| Formula | Symmetry | Theory | Result |
|---|---|---|---|
| Ac₂NiPo₆ | Amm2 | r2SCAN+rVV10 | width of the hyperbolic range of photon energy 1.69 eV; chroma C* 15; lightness L* 71; redness a* 14; yellowness b* 4; least plasma energy over polarisations 0.55 eV |
| HfNbC₂ | R3̄m | DFT-PBE | volume 12 Å³/atom |